Simulation summary

With r²SCAN+rVV10 with HSE06 band edges, we obtain for Fm-3m ZrO2(110) on C2/c BiO2(100) a valence offset (film less substrate) of 0.15 eV and a conduction offset (film less substrate) of 2.84 eV.

Calculations on F-43m InAs(110) on P2/c ScNbO4(110) with r²SCAN+rVV10 with HSE06 band edges yield a valence offset (film less substrate) of 3.45 eV and a conduction offset (film less substrate) of -1.40 eV.

With r²SCAN+rVV10, we obtain for F-43m AlP(100) on I-42d ZnGeP2(100), fit 3 (remark: not checked against measurements) a valence offset (film less substrate) of -0.68 eV and a conduction offset (film less substrate) of -0.20 eV.

Calculations on P-3m1 Sm2O2S(01-11) on P42/ncm AuI(001) with r²SCAN+rVV10 with HSE06 band edges (remark: 4f levels left out) yield a valence offset (film less substrate) of -0.744 eV and a conduction offset (film less substrate) of 1.09 eV.

Calculations on I41/amd TbAsO4(100) on R-3m CdCN2(11-20) with r²SCAN+rVV10 with HSE06 band edges (remark: 4f levels left out) yield a valence offset (film less substrate) of -2.54 eV and a conduction offset (film less substrate) of -0.141 eV.

Calculations on Fm-3m KCl(110) on F-43m LuNiSb(110), fit 2 with r²SCAN+rVV10 with HSE06 band edges yield a valence offset (film less substrate) of -5.84 eV and a conduction offset (film less substrate) of 0.410 eV.

Calculations on the orthorhombic Ba3P4(010)/wurtz-stannite Cu2MgSiS4(010) heterointerface with r²SCAN+rVV10 with HSE06 band edges yield a valence offset (film less substrate) of 1.49 eV and a conduction offset (film less substrate) of -0.551 eV.

Calculations on the cubic silicon(110)/hafnium oxide (010) [Pbca] heterointerface with r²SCAN+rVV10 with HSE06 band edges yield a valence offset (film less substrate) of 4.34 eV and a conduction offset (film less substrate) of -0.55 eV. When the interface of Si with HfO2 is measured, the valence band offset is 2.5 eV (in size, film, internal photoemission) and the conduction band offset is 1.5 eV (in size, film, XPS).

With r²SCAN+rVV10 with HSE06 band edges, we obtain for Cm ScAl3N4(010) [wurtzite (11-20)] on R-3 MgTiO3(01-12) a valence offset (film less substrate) of 1.49 eV and a conduction offset (film less substrate) of 1.26 eV.

Calculations on the tetragonal AlGaAs2(100) [zincblende (110)]/rhombohedral barium hexafluorogermanate (11-20) heterointerface with r²SCAN+rVV10 with HSE06 band edges yield a valence offset (film less substrate) of 6.16 eV and a conduction offset (film less substrate) of -0.64 eV.

With r²SCAN+rVV10 with HSE06 band edges, we obtain for the cubic lithium sulfide (110)/orthorhombic cesium lead bromide (010) heterointerface a valence offset (film less substrate) of -0.712 eV and a conduction offset (film less substrate) of 1.95 eV.

With r²SCAN+rVV10 with HSE06 band edges, we obtain for the tetragonal magnesium fluoride (101)/tetragonal barium peroxide (110) heterointerface a valence offset (film less substrate) of -4.52 eV and a conduction offset (film less substrate) of 1.26 eV.

With r²SCAN+rVV10 with HSE06 band edges, we obtain for the rhombohedral LaSb5O12(10-14)/cubic strontium zirconate (110) heterointerface a valence offset (film less substrate) of -0.795 eV and a conduction offset (film less substrate) of -0.940 eV.

Calculations on the tetragonal copper cadmium germanium selenide (001)/tetragonal InGaP2(001) [zincblende (100)] heterointerface with r²SCAN+rVV10 with HSE06 band edges yield a valence offset (film less substrate) of -0.71 eV and a conduction offset (film less substrate) of -1.66 eV.

With r²SCAN+rVV10 with dielectric-dependent hybrid r²SCAN band edges, we obtain for the tetragonal silver indium selenide (103)/chalcopyrite silver aluminum telluride (103) heterointerface, lattice match 3 (remark: not checked against measurements) a valence offset (film less substrate) of -0.24 eV and a conduction offset (film less substrate) of -1.48 eV.

Calculations on the trigonal beryllium fluoride (10-10)/rhombohedral aluminum fluoride (11-20) heterointerface, lattice match 2 with r²SCAN+rVV10 with HSE06 band edges yield a valence offset (film less substrate) of -0.337 eV and a conduction offset (film less substrate) of -0.0175 eV.